First-principles data

Formula	Space group	Theory	Volume of the conventional unit cell (hexagonal axes, 21 atoms) [Å³]
bismuth tin telluride Bi2SnTe4	R-3m, no. 166	r²SCAN+rVV10	715.9